According to r2SCAN, Ag9 Al2 In1 (space group P4/mmm) has an average Bader charge of Ag of -0.27 e, an average Bader charge of In of 0.44 e and an average Bader charge of Al of 1.01 e.
According to r2SCAN, Ni1 Pt1 Zn3 (space group C2/c) has a C_abs/V of a small sphere in water (400–700 nm) of 19 μm²/μm³ and a C_abs/V of a small sphere in water (700–1350 nm) of 5.2 μm²/μm³.
According to r2SCAN, La2YAu3 (space group Cmmm) has a N(EF) of 0.73 per eV per atom.
At the HSE06 level, MgAgAl4 (space group C2/m) shows an electronic density of states near the Fermi level (within about 0.2 eV) of 0.286 states/eV per atom.